| Formula | Space group | System | Theory | Remark | Result | measured |
|---|---|---|---|---|---|---|
| rhombohedral AgCuSn | R3m, No. 160 | - | DFT (PBEsol) | without LO-TO splitting | ω$_{max}$(Γ) 191 cm-1 | - |
| ZnHfF6 | Fm-3m | -3.6% biaxial strain in the (110) plane, other dimensions held | DFT (PBE) | - | theoretical E$_{gap}$ 6.04 eV | - |
| HgSeSO7 | P21 | (101) surface | HSE06, with the vacuum from r²SCAN | - | surface ionisation energy calculated with HSE06 10.17 eV; E$_{vac}$ − E$_C$ (HSE06) 6.42 eV | - |
| trigonal GeSeSn$_2$Te$_2$ | P3m1, No. 156 | - | DFT (PBE) | - | lattice parameter along the a axis 4.336 angstrom; c 11.05 angstrom; density ρ 5.947 g/cm³; mean NN distance 2.943 angstrom; closest atom–atom distance 2.890 angstrom | - |
| TiTaVAl5 | P4/mmm | - | DFT (r2SCAN) | - | density ρ 5.561 g/cm³; mean NN distance 2.735 angstrom; lattice parameter along the a axis 3.867 angstrom; c 8.279 angstrom; mean bond length between the V site and its 12 nearest neighbours 2.784 angstrom | - |
| zinc blende AlP | F$\bar{4}$3m, No. 216 | +2% equibiaxial strain in (001) | DFT (PBEsol) | - | v$_L$ (polycrystal) 7.809 km/s; shear sound speed (polycrystalline) 4.440 km/s; elastic-constant Debye temperature T$_D$ 534.3 K | unstrained AlP (F-43m): Debye temperature 687 K (300 K) |
| Cs2TlBiBr6 | Fm-3m | - | hybrid DFT (HSE06) | - | theoretical lowest direct bandgap 1.91 eV | - |
| B3 OZn | - | (001) plane strained biaxially by +2.25%, remaining dimensions unchanged | RPBE | - | elastic strain energy 9.171 meV atom⁻¹; average in-plane stress (tensile positive) 5.051 GPa | - |
| L12 Al$_3$Zr | - | - | DFT (r2SCAN) | doubtful | dimensionless electron–phonon coupling λ$_{el}$-ph 0.401 | - |
| rhombohedral B$_3$Mo | R$\bar{3}$m, No. 166 | - | DFT (r2SCAN) | - | magnetic moment per atom 0.00 μ_B/atom | - |
| AuTlTe$_{2}$ | I$\bar{4}$m2 | (001) plane strained biaxially by -1.5% | DFT (r2SCAN) | - | lowest Γ-point phonon frequency excluding acoustic modes (imaginary reported as negative) 33.82 cm-1 | - |
| YNi4Al | Cmmm | - | DFT (r2SCAN) | - | formation energy per atom -0.49 eV atom⁻¹ | - |
| cubic AuBiRa$_2$ | Fm$\bar{3}$m, No. 225 | - | hybrid DFT (HSE06) | - | theoretical lowest direct bandgap 1.16 eV | - |
| monoclinic AsIn$_6$P$_3$Sb$_2$ | Cm, No. 8 | - | DFT (PBEsol) | - | lattice parameter along the a axis 7.496 angstrom; lattice parameter b 12.99 angstrom; c 7.521 angstrom; density ρ 5.289 g/cm³; mean NN distance 2.602 angstrom; mean separation ⟨d⟩ between arsenic and its 4 closest neighbors 2.619 angstrom | - |
| cubic Be$_3$Se$_4$Zn | P$\bar{4}$3m, No. 215 | - | DFT-LDA | - | shear sound speed (polycrystalline) 3.146 km/s; elastic-constant Debye temperature T$_D$ 398.7 K | - |
| triclinic ClI$_7$ | P1, No. 1 | - | r²SCAN+D4 | - | magnetic moment per atom 0.00 μ_B/atom | - |